According to DFT-HSE06, a substitutional C impurity at the N site (C(N)) in melt-quenched amorphous Si3N4 (averaged over sites) (remark: this method failed its lab check in oxides; a learned potential made the glass) has a U_eff = E(q+1) + E(q−1) − 2E(q) at q = 0 of -0.22 eV. At the DFT-HSE06 level, Se on In's site in amorphous InGaZnO4 (mean over sites) (remark: this method failed its lab check; a learned potential made the glass) shows a U_eff = E(q+1) + E(q−1) − 2E(q) at q = +1 of 2.88 eV. According to DFT-HSE06, the Br interstitial (Br(i)) in melt-quenched amorphous silicon-oxygen (33.3 at.% Si and 66.7 at.% O) (averaged over sites) (remark: this method failed its lab check; a learned potential made the glass; HSE06 spreads holes too much in silica) has a U_eff = E(q+1) + E(q−1) − 2E(q) at q = 0 of 2.19 eV.